crystal; symmetry; method; remark; result
Sc8C5; C2/m; r2SCAN; -; "single-crystal elastic constant C11 193 GPa; single-crystal elastic constant C12 35.0 GPa; single-crystal elastic constant C13 34.6 GPa; single-crystal elastic constant C22 213 GPa; single-crystal elastic constant C23 78.6 GPa; single-crystal elastic constant C33 215 GPa"
Rh4NbMg3; No. 47; r2SCAN; -; "single-crystal elastic constant C44 64.6 GPa; single-crystal elastic constant C55 84.8 GPa; single-crystal elastic constant C66 77.6 GPa"
Rh5Sr2B2; No. 166; r2SCAN; -; "single-crystal elastic constant C11 237 GPa; single-crystal elastic constant C12 90.4 GPa; single-crystal elastic constant C13 84.5 GPa; single-crystal elastic constant C33 231 GPa; single-crystal elastic constant C44 37.9 GPa; single-crystal elastic constant C14 1.2 GPa"
MoNbMnO6; No. 102; r2SCAN+U; -; "single-crystal elastic constant C11 238 GPa; single-crystal elastic constant C12 145 GPa; single-crystal elastic constant C13 134 GPa; single-crystal elastic constant C33 298 GPa; single-crystal elastic constant C44 65.2 GPa; single-crystal elastic constant C66 171 GPa"
CdAg2SiS4; No. 121; r2SCAN; -; "single-crystal elastic constant C11 79.8 GPa; single-crystal elastic constant C12 57.8 GPa; single-crystal elastic constant C13 54.9 GPa; single-crystal elastic constant C33 80.2 GPa; single-crystal elastic constant C44 19.6 GPa; single-crystal elastic constant C66 25.3 GPa"
molybdic anhydride; No. 7; r2SCAN+rVV10; elastically unstable; "single-crystal elastic constant C44 -12.5 GPa; single-crystal elastic constant C55 42.5 GPa; single-crystal elastic constant C66 -45.6 GPa; single-crystal elastic constant C15 -20.6 GPa; single-crystal elastic constant C25 -30.1 GPa; single-crystal elastic constant C35 -46.3 GPa"
Al5CuRh6; No. 65; r2SCAN; -; "single-crystal elastic constant C11 371 GPa; single-crystal elastic constant C12 122 GPa; single-crystal elastic constant C13 151 GPa; single-crystal elastic constant C22 373 GPa; single-crystal elastic constant C23 148 GPa; single-crystal elastic constant C33 344 GPa"
TiIn2CaO6; No. 146; r2SCAN; -; "single-crystal elastic constant C11 279 GPa; single-crystal elastic constant C12 148 GPa; single-crystal elastic constant C13 105 GPa; single-crystal elastic constant C33 223 GPa; single-crystal elastic constant C44 60.9 GPa; single-crystal elastic constant C14 9.4 GPa"
C12H8O2S; No. 4; r2SCAN+rVV10; -; "single-crystal elastic constant C11 23.9 GPa; single-crystal elastic constant C12 3.4 GPa; single-crystal elastic constant C13 11.7 GPa; single-crystal elastic constant C22 14.4 GPa; single-crystal elastic constant C23 7.0 GPa; single-crystal elastic constant C33 21.2 GPa"
ZnTaHf2; No. 123; r2SCAN; -; "single-crystal elastic constant C11 155 GPa; single-crystal elastic constant C12 125 GPa; single-crystal elastic constant C13 121 GPa; single-crystal elastic constant C33 144 GPa; single-crystal elastic constant C44 104 GPa; single-crystal elastic constant C66 55.5 GPa"
MnV2Si6; No. 21; r2SCAN; -; "single-crystal elastic constant C44 155 GPa; single-crystal elastic constant C55 153 GPa; single-crystal elastic constant C66 173 GPa"
Sr2PdCu3Ga4; P-4m2; r2SCAN; -; "single-crystal elastic constant C11 112 GPa; single-crystal elastic constant C12 32.5 GPa; single-crystal elastic constant C13 65.2 GPa; single-crystal elastic constant C33 93.8 GPa; single-crystal elastic constant C44 35.4 GPa; single-crystal elastic constant C66 22.7 GPa"
CaFeP2O7; P-1; r2SCAN+U; -; "single-crystal elastic constant C44 31.8 GPa; single-crystal elastic constant C55 55.9 GPa; single-crystal elastic constant C66 53.1 GPa; single-crystal elastic constant C14 -4.6 GPa; single-crystal elastic constant C15 31.4 GPa; single-crystal elastic constant C16 -11.6 GPa"
SnNiS; No. 29; r2SCAN; -; "single-crystal elastic constant C11 221 GPa; single-crystal elastic constant C12 55.5 GPa; single-crystal elastic constant C13 54.0 GPa; single-crystal elastic constant C22 215 GPa; single-crystal elastic constant C23 50.4 GPa; single-crystal elastic constant C33 226 GPa"
RuBiO4; No. 63; r2SCAN; -; "single-crystal elastic constant C44 17.0 GPa; single-crystal elastic constant C55 90.2 GPa; single-crystal elastic constant C66 65.2 GPa"
V5Te8; C2/m; r2SCAN+rVV10; -; "single-crystal elastic constant C11 74.6 GPa; single-crystal elastic constant C12 33.3 GPa; single-crystal elastic constant C13 39.4 GPa; single-crystal elastic constant C22 108 GPa; single-crystal elastic constant C23 29.8 GPa; single-crystal elastic constant C33 102 GPa"